Y3Rh2Ge3 (Cmcm) was studied in DFT (r2SCAN), where its E_hull equals 4 meV/atom, its E_coh per atom equals 5.39 eV/atom, its D(EF) equals 0.41 per eV per atom, its Sommerfeld constant without mass enhancement equals 7.76 mJ/(mol K²) and its crystallographic density Dx equals 7.16 g/cc.
Within DFT (r2SCAN), FrHg (Cmcm) is found to have an E_hull of 0.0 meV/atom, a D(EF) of 0.61 per eV per atom, a Sommerfeld constant without mass enhancement of 2.86 mJ/(mol K²), a crystallographic density Dx of 6.84 g/cc and a SOC-corrected formation energy of -0.254 eV/atom.
Cr5LiTe8 (F-43m) was studied in r²SCAN+rVV10, where its E_hull equals 46 meV/atom, its E_coh per atom equals 3.38 eV/atom, its D(EF) equals 0.18 per eV per atom, its Sommerfeld constant without mass enhancement equals 6.0 mJ/(mol K²), its crystallographic density Dx equals 5.80 g/cc and its SOC-corrected formation energy equals -0.488 eV/atom.
Pt3CoSc2Si4 (P-4m2) was studied in DFT (r2SCAN), where its E_hull equals 60 meV/atom, its E_coh per atom equals 5.81 eV/atom, its D(EF) equals 0.43 per eV per atom, its Sommerfeld constant without mass enhancement equals 10.1 mJ/(mol K²), its crystallographic density Dx equals 9.03 g/cc and its SOC-corrected formation energy equals -0.956 eV/atom.
TaAlGe (F222) was studied in DFT (r2SCAN), where its E_hull equals 49 meV/atom, its E_coh per atom equals 5.41 eV/atom, its D(EF) equals 0.30 per eV per atom, its Sommerfeld constant without mass enhancement equals 2.16 mJ/(mol K²), its crystallographic density Dx equals 9.64 g/cc and its SOC-corrected formation energy equals -0.265 eV/atom.
Al4Ga3V2 (C2/m) was studied in DFT (r2SCAN), where its E_hull equals 89 meV/atom, its E_coh per atom equals 3.77 eV/atom, its D(EF) equals 0.36 per eV per atom, its Sommerfeld constant without mass enhancement equals 7.56 mJ/(mol K²) and its crystallographic density Dx equals 5.27 g/cc.
Within DFT (r2SCAN), BiMgLa14 (P4/mmm) is found to have an E_hull of 32 meV/atom, an E_coh per atom of 3.85 eV/atom, a D(EF) of 0.97 per eV per atom, a Sommerfeld constant without mass enhancement of 36.6 mJ/(mol K²), a crystallographic density Dx of 6.35 g/cc and a SOC-corrected formation energy of -0.154 eV/atom.
Within r²SCAN+rVV10, LaBaTe2 (P63/mmc) is found to have an E_hull of 50 meV/atom, an E_coh per atom of 4.79 eV/atom, a D(EF) of 0.54 per eV per atom, a Sommerfeld constant without mass enhancement of 5.12 mJ/(mol K²), a crystallographic density Dx of 5.85 g/cc and a SOC-corrected formation energy of -1.922 eV/atom.
Within DFT (r2SCAN), YbOsF6 (Fm-3m) is found to have an E_hull of 155 meV/atom, an E_coh per atom of 4.70 eV/atom, a D(EF) of 0.76 per eV per atom, a Sommerfeld constant without mass enhancement of 14.32 mJ/(mol K²), a crystallographic density Dx of 5.45 g/cc and a SOC-corrected formation energy of -2.794 eV/atom.
Within DFT (r2SCAN), SnRhV6 (Pm-3) is found to have an E_hull of 75 meV/atom, an E_coh per atom of 4.77 eV/atom, a D(EF) of 0.89 per eV per atom, a Sommerfeld constant without mass enhancement of 16.80 mJ/(mol K²), a crystallographic density Dx of 7.68 g/cc and a SOC-corrected formation energy of -0.183 eV/atom.
HfV2Ru5B2 (P4/mbm) was studied in DFT (r2SCAN), where its E_hull equals 205 meV/atom, its E_coh per atom equals 6.33 eV/atom, its D(EF) equals 0.25 per eV per atom, its Sommerfeld constant without mass enhancement equals 6.0 mJ/(mol K²), its crystallographic density Dx equals 10.41 g/cc and its SOC-corrected formation energy equals -0.377 eV/atom.
PtFeSr2O6 (P21/c) was studied in r²SCAN+U, where its E_hull equals 0.0 meV/atom, its D(EF) equals 0.32 per eV per atom, its Sommerfeld constant without mass enhancement equals 7.7 mJ/(mol K²), its crystallographic density Dx equals 7.10 g/cc and its SOC-corrected formation energy equals -2.044 eV/atom.
Within r²SCAN+rVV10, In2Ba3Sb4 (C2/m) is found to have an E_hull of 36 meV/atom, an E_coh per atom of 3.48 eV/atom, a D(EF) of 0.11 per eV per atom, a Sommerfeld constant without mass enhancement of 2.34 mJ/(mol K²), a crystallographic density Dx of 5.73 g/cc and a SOC-corrected formation energy of -0.912 eV/atom.
Al3Pt2La (C2/m) was studied in DFT (r2SCAN), where its E_hull equals 20 meV/atom, its E_coh per atom equals 5.45 eV/atom, its D(EF) equals 0.45 per eV per atom, its Sommerfeld constant without mass enhancement equals 6.36 mJ/(mol K²), its crystallographic density Dx equals 8.92 g/cc and its SOC-corrected formation energy equals -1.098 eV/atom.
Within DFT (r2SCAN), TiAmNaO4 (P21/m) is found to have an E_hull of 40 meV/atom, an E_coh per atom of 5.79 eV/atom, a D(EF) of 0.14 per eV per atom, a Sommerfeld constant without mass enhancement of 2.31 mJ/(mol K²), a crystallographic density Dx of 6.99 g/cc and a SOC-corrected formation energy of -3.039 eV/atom.
Pt6Y2Si (R-3m) was studied in DFT (r2SCAN), where its E_hull equals 0.0 meV/atom, its E_coh per atom equals 6.40 eV/atom, its D(EF) equals 0.33 per eV per atom, its Sommerfeld constant without mass enhancement equals 7.02 mJ/(mol K²), its crystallographic density Dx equals 14.44 g/cc and its SOC-corrected formation energy equals -1.135 eV/atom.
Within DFT (r2SCAN), Y2Co3Ru3B4 (P2/m) is found to have an E_hull of 36 meV/atom, an E_coh per atom of 5.96 eV/atom, a D(EF) of 0.45 per eV per atom, a Sommerfeld constant without mass enhancement of 12.6 mJ/(mol K²) and a crystallographic density Dx of 8.08 g/cc.
Within DFT (r2SCAN), Ga3PtBa2 (Fmmm) is found to have an E_hull of 79 meV/atom, an E_coh per atom of 3.71 eV/atom, a D(EF) of 0.56 per eV per atom, a Sommerfeld constant without mass enhancement of 7.98 mJ/(mol K²), a crystallographic density Dx of 6.74 g/cc and a SOC-corrected formation energy of -0.658 eV/atom.
Within DFT (r2SCAN), Rh5TaMg2B2 (P4/mbm) is found to have an E_hull of 29 meV/atom, an E_coh per atom of 5.70 eV/atom, a D(EF) of 0.24 per eV per atom, a Sommerfeld constant without mass enhancement of 5.5 mJ/(mol K²), a crystallographic density Dx of 9.56 g/cc and a SOC-corrected formation energy of -0.608 eV/atom.
PdRh2Sb (I4/mmm) was studied in DFT (r2SCAN), where its E_hull equals 64 meV/atom, its E_coh per atom equals 4.66 eV/atom, its D(EF) equals 0.88 per eV per atom, its Sommerfeld constant without mass enhancement equals 8.36 mJ/(mol K²), its crystallographic density Dx equals 11.67 g/cc and its SOC-corrected formation energy equals -0.275 eV/atom.
Ga9Fe4La11 (Cmmm) was studied in DFT (r2SCAN), where its E_hull equals 185 meV/atom, its E_coh per atom equals 3.99 eV/atom, its D(EF) equals 0.75 per eV per atom, its Sommerfeld constant without mass enhancement equals 42.5 mJ/(mol K²) and its crystallographic density Dx equals 6.68 g/cc.
AlZn3Zr2 (Pmm2) was studied in DFT (r2SCAN), where its E_hull equals 12 meV/atom, its E_coh per atom equals 3.67 eV/atom, its D(EF) equals 0.46 per eV per atom, its Sommerfeld constant without mass enhancement equals 6.54 mJ/(mol K²) and its crystallographic density Dx equals 6.52 g/cc.
Within r²SCAN+rVV10, PdKRbAs (Ama2) is found to have an E_hull of 5 meV/atom, an E_coh per atom of 2.77 eV/atom, a D(EF) of 0.31 per eV per atom, a Sommerfeld constant without mass enhancement of 2.92 mJ/(mol K²) and a crystallographic density Dx of 4.44 g/cc.
Ti2Se3S (Pm) was studied in r²SCAN+rVV10, where its E_hull equals 1 meV/atom, its E_coh per atom equals 4.86 eV/atom, its D(EF) equals 0.13 per eV per atom, its Sommerfeld constant without mass enhancement equals 1.80 mJ/(mol K²) and its crystallographic density Dx equals 4.71 g/cc.